Within PBE+D3(BJ), In2AsP (P-4m2) is found to have a unit cell volume (4 atoms) of 108.0 Å³.
CoCu$_{2}$ (P$\bar{3}$m1, no. 164) was studied in PET-OMat-S (machine-learned potential), where its cell volume V equals 34.39 Å³ and its number of formula units Z equals 1.
BaTaReO7 (R-3) was studied in DFT (r2SCAN), where its volume of the conventional unit cell (hexagonal axes, 60 atoms) equals 931.2 Å³.
Within DFT-LDA, LaRhAu$_{2}$ (I4/mmm, no. 139) is found to have a volume of the unit cell (Z = 2) of 150.8 Å³.
NaLiGa2Si4O12 (C2) was studied in DFT (r2SCAN), where its cell volume V equals 412.4 Å³ and its number of formula units Z equals 2.
Within DFT (r2SCAN), Sm$_{3}$Ge$_{6}$N$_{11}$ (P4bm, no. 100) is found to have a unit cell volume (40 atoms) of 548.0 Å³.
LaCd4 (Fmmm) was studied in r2SCAN+D3(BJ), where its unit cell volume (Z = 4) equals 502.0 Å³ and its volume per atom equals 25.10 Å³.
SrMg2Cd2 (I4/mmm) was studied in MS-PBEl, where its conventional cell volume equals 279.8 Å³ and its number of atoms in the cell equals 10.